DD-r2SCANH with spin-orbit coupling gives N$_{6}$WZr$_{3}$ (Cmc2$_{1}$, No. 36) a calculated band gap of 2.68 eV.